| crystal | space group | case | method | remark | result |
|---|---|---|---|---|---|
| barium copper silicide (BaCu₃Si) | P4/nmm, #129 | - | DFT-HSE06 | - | DOS within ~0.4 eV of E_F 0.424 states/eV per atom |
| intermetallic MnCo₇ | P6̄m2, #187 | - | MS-PBEl | doubtful: it includes the strain energy of another functional's geometry | E_f 0.09 eV/atom |
| scandium yttrium oxide (ScYO₂) | R3̄m, #166 | in the LaYO₂ lattice | DFT-PBEsol | without LO-TO splitting | highest-frequency Γ mode without LO–TO splitting 471 cm^-1 |
| Hf4MnCo3 | Pmmm | - | r²SCAN + SOC | - | m_orb(Mn) for M ∥ c 0.006 μB; Mn orbital moment for magnetization along the b axis 0.006 μB |
| sodium gallium tungsten oxide (NaGaW₂O₈) | P3̄m1, #164 | - | DFT-HSE06 | - | volume per atom 14.9 Å3/atom |
| La₄MnOS₆ | P6₃mc, #186 | N_{O} defect, substituted fraction x = 1/4 | DFT-r2SCAN | not the ground state | substitutional energy 5.05 eV |
| intermetallic YAgIn | Pnma, #62 | - | DFT-r2SCAN | - | Y 4d orbital occupancy per atom 2.0; occupied Y 4d band centre relative to E_F -2.01 eV; Ag 4d orbital occupancy per atom 9.7; occupied Ag 4d band centre relative to E_F -5.17 eV; In 5s orbital occupancy per atom 1.2; occupied In 5s band centre relative to E_F -5.90 eV |
| ordered MgSn₀.₅Ge₀.₅As₂ | I4̄, #82 | - | DFT-r2SCAN | - | electron band mass 0.10 m₀ |
| sinoite (disilicon dinitride oxide) | - | Tiᵢ defect, optimal growth conditions for forming the defect | r²SCAN with HSE06 band edges | - | charge-state +3 formation energy (E_F at the VB maximum) -3.47 eV; charge-state +2 formation energy (E_F at the VB maximum) -2.53 eV; charge-state 0 formation energy (E_F at the VB maximum) 5.86 eV; charge-state -1 formation energy (E_F at the VB maximum) 10.95 eV; charge-state -3 formation energy (E_F at the VB maximum) 22.79 eV; charge-state -4 formation energy (E_F at the VB maximum) 29.77 eV |
| calcium scandium ruthenium oxide (Ca₂ScRuO₆) | P2₁/c, #14 | (101̄) surface, outermost layer O, subsurface O and O, from the bulk band edges | DFT-r2SCAN | - | surface electron affinity 4.49 eV |
| C₁₂H₁₇NO₃ | P1̄, #2 | - | r²SCAN+rVV10 | - | energy offset between the first and second valence bands 0.00 eV |
| intermetallic La₂Rh₇ | R3̄m, #166 | - | DFT-r2SCAN | - | net spin moment 0.00 Bohr magnetons per atom |